DFT results

Within r2SCAN with the coupling to phonons, Pd4AuB (space group C2/c) is found to have an electronic specific heat coefficient γ calculated with r2SCAN of 4.97 mJ/(mol K²).

Mo2Tc5Ge2 (space group I4/mmm) was studied in r2SCAN with the coupling to phonons, where its electronic specific heat coefficient γ calculated with r2SCAN equals 26.09 mJ/(mol K²).

Within r2SCAN with the coupling to phonons, Tm3Cu4Ge4 (space group Immm) is found to have an electronic specific heat coefficient γ calculated with r2SCAN of 5.11 mJ/(mol K²).

La5AsS4 (space group I4/mmm) was studied in r2SCAN with the coupling to phonons, where its electronic specific heat coefficient γ calculated with r2SCAN equals 14.89 mJ/(mol K²).